Computed values

Cs2PtP2 (Cmcm) was studied in DFT-LDA, where its hole eff. mass (directional harmonic avg.) equals 0.430 m_0, its Voigt–Reuss–Hill shear modulus equals 11.94 GPa, its E_Hill equals 31.17 GPa, its Voigt-Reuss-Hill Poisson ratio ν_VRH equals 0.305 and its polycrystalline longitudinal sound velocity equals 2.684 km/s.